Calculated properties

rhombohedral Dy₃TmS₆ in R3̄, no. 148; r²SCAN+rVV10; electron effective mass for density of states calculations 4.6 m_0; N_C (300 K) 2.5e+20 cm⁻³; E_CB2 − E_CB1 0.00 eV; effective hole mass 1.2 m_0; density of states effective mass of holes 1.9 m_0; effective DOS N_v (T = 300 K) 6.4e+19 cm⁻³